DFT results

formula	space group	system	theory	remark	result
tetragonal CaCo2Si2(001) surface	I4/mmm	-	RPBE	-	H adsorption energy (RPBE) -0.25 eV; N adsorption energy (RPBE) 0.15 eV; RPBE adsorption energy of H relative to that of N -0.40 eV
orthorhombic FeSb2(010) surface	Pnnm	-	RPBE	-	H adsorption energy (RPBE) 0.04 eV
tetragonal CoNi2Cu2(001) surface	I4/mmm	-	RPBE	-	H adsorption energy (RPBE) -0.02 eV; ΔE_ads(CO) at the RPBE level -0.61 eV; ΔE(*H) − ΔE(*CO) (GGA-RPBE) 0.59 eV
tetragonal ErNi2Si2(103) surface	I4/mmm	-	RPBE	-	H adsorption energy (RPBE) -0.26 eV; N adsorption energy (RPBE) -0.76 eV; RPBE adsorption energy of H relative to that of N 0.50 eV
orthorhombic NbZnB(010) surface	Cmcm	-	RPBE	-	H adsorption energy (RPBE) -0.01 eV; ΔE_ads(CH3) at the RPBE level 1.28 eV; ΔE(*H) − ΔE(*CH3) (GGA-RPBE) -1.30 eV
AcRuSn2	P21/m	(001) surface	RPBE	-	H adsorption energy (RPBE) 0.08 eV; ΔE_ads(CO) at the RPBE level -0.46 eV; ΔE(*H) − ΔE(*CO) (GGA-RPBE) 0.54 eV
cubic TmCu4Ag(111) surface	F-43m	-	RPBE	-	H adsorption energy (RPBE) -0.36 eV; ΔE_ads(CH3) at the RPBE level 0.60 eV; ΔE(*H) − ΔE(*CH3) (GGA-RPBE) -0.96 eV
tetragonal Mg2Ni2GeSi(001) surface	P4/nmm	-	RPBE	-	H adsorption energy (RPBE) 0.24 eV; ΔE_ads(CH3) at the RPBE level 0.95 eV; ΔE(*H) − ΔE(*CH3) (GGA-RPBE) -0.70 eV
Mg2Pd3Ga2Sn2	P3m1	(0001) surface	RPBE	relaxed again to a volume 11% larger than its try's	H adsorption energy (RPBE) 0.33 eV; ΔE_ads(CO) at the RPBE level -0.34 eV; ΔE(*H) − ΔE(*CO) (GGA-RPBE) 0.68 eV